DFT results

* Be₄B (P4/nmm, tetragonal): vdW-DF2 aggregate shear modulus 150 GPa, Young's modulus (isotropic average) 330 GPa, effective isotropic Poisson ratio 0.105, single-crystal elastic constant C11 370 GPa, single-crystal elastic constant C12 -13.7 GPa, single-crystal elastic constant C13 57.2 GPa [lab value: shear modulus 135 GPa (ceramic, contains BeO and BeB2 impurities and some porosity), Poisson's ratio 0.094 (ceramic, 1.5% voids)]
* gamma′-AlNi₃: B3LYP aggregate shear modulus 81.5 GPa, Young's modulus (isotropic average) 210 GPa, effective isotropic Poisson ratio 0.291, single-crystal elastic constant C11 230 GPa, single-crystal elastic constant C12 137 GPa, single-crystal elastic constant C13 137 GPa [lab value: shear modulus 77.3 GPa (L1_2), Young's modulus 200 GPa (L1_2, 298 K), Poisson's ratio 0.305 (polycrystal, 298 K), C11 230 GPa (L1_2, extrapolated to 0 K), C12 149 GPa]